Computed values

When Ag3F4 [P6_3/m] is calculated with r2SCAN meta-GGA, the net magnetic moment per formula unit is 1.00 μB. When L21 Ni2MnSb is calculated with GGA-PBEsol, the net moment per formula unit is 3.83 μB. When PbSe2 [I4/mcm] is calculated with r2SCAN meta-GGA, the total magnetic moment is 0.00 μB/formula unit. We ran r2SCAN meta-GGA on BiCu5Y2 [Pmm2] and found that its magnetic moment per formula unit is 0.00 μB. We ran r2SCAN meta-GGA on Ba4IrPt3 [P-3m1] and found that its magnetic moment is 0.00 μB/formula unit. When Co3Mn [P4/mmm] is calculated with r2SCAN meta-GGA, the total magnetic moment per formula unit is 9.0 μB. We ran r2SCAN meta-GGA on Gd2O3 [P-4m2] (remark: another spin order may be lower) and found that its net magnetic moment is 14.0 μB per formula unit. We ran GGA-PBEsol on AlFe2 [P-3m1] and found that its total magnetic moment is 4.14 μB per formula unit. When Pb2Rb2O3 [R32] is calculated with r²SCAN+rVV10, the magnetic moment is 0.00 μB/formula unit. We ran DFT-LDA on Ni3Fe3Se8 [C2/m] (remark: another spin order may be lower) and found that its net magnetic moment is 1.63 μB per formula unit. When GaVTe4 [P-6m2] is calculated with PBE+D3(BJ) (remark: doubtful: the cell's symmetry or starting geometry may have kept it from a lower structure; another spin order may be lower), the net moment is 0.84 μB/formula unit. When Sc2SiTe5 [P4/mmm] is calculated with r²SCAN+rVV10, the net moment per formula unit is 0.00 μB. When LaMoO4 [I41/amd] is calculated with HISS (remark: another spin order may be lower), the net magnetic moment is 1.00 μB/formula unit. When CuMg28AuAl2O32 [Cmmm] is calculated with r²SCANh, the net moment is 0.00 μB per formula unit. We ran r2SCAN meta-GGA on PbPtLi2 [Fm-3m] and found that its net moment is 0.00 μB per formula unit. When Li2CoTi4O20As4 [P1] is calculated with r²SCAN+U (remark: the magnetic order is undecided), the magnetic moment is 3.00 μB/formula unit. When Mo2NbVO10 [P4mm] is calculated with GGA-PBEsol, the net magnetic moment per formula unit is 0.22 μB. We ran r2SCAN meta-GGA on KC2Sb [P2_1/m] and found that its net magnetic moment is 0.00 μB/formula unit. When Hg2Ag2Zr15Sb [P4_2/m] is calculated with r²SCAN+rVV10, the magnetic moment per formula unit is 0.00 μB. When EuLi2GeSe4 [I-42m] is calculated with r2SCAN meta-GGA, the total magnetic moment is 0.00 μB/formula unit. We ran r2SCAN meta-GGA on PtRh3 [I4/mmm] and found that its total spin moment is 0.00 μB per formula unit. When MnPbBr4 [P2/m] is calculated with r²SCAN+rVV10 (remark: another spin order may be lower), the net magnetic moment per formula unit is 5.00 μB. When Tl3NbTe4 [I-43m] is calculated with r²SCANh, the magnetic moment is 0.00 μB per formula unit. When Ag3CuMg4Sb4 [P-43m] is calculated with r2SCAN meta-GGA, the net moment is 0.00 μB per formula unit. We ran r2SCAN meta-GGA on ZnCs3P2H [Cm] and found that its magnetic moment per formula unit is 0.00 μB. When Ni3PtCo4 [R3m] is calculated with r2SCAN meta-GGA (remark: another spin order may be lower), the net moment is 9.87 μB/formula unit. We ran r2SCAN meta-GGA on InMgLi [P3m1] and found that its net moment is 0.00 μB/formula unit. We ran r2SCAN meta-GGA on LiTl2GaF6 [Fm-3m] and found that its total magnetic moment is 0.00 μB per formula unit. We ran GGA-PBEsol on Sn3Ti7H2 [Cmmm] and found that its net moment is 0.00 μB/formula unit. When MgNi2TaO6 [R3] is calculated with GGA-PBEsol (remark: another spin order may be lower), the net moment per formula unit is 3.0 μB. We ran vdW-DF-C09 on VSrO2 [C2/m] and found that its net moment per formula unit is 0.00 μB. We ran r²SCAN+rVV10 on YLaSb2Te2 [P4mm] and found that its magnetic moment is 0.00 μB/formula unit.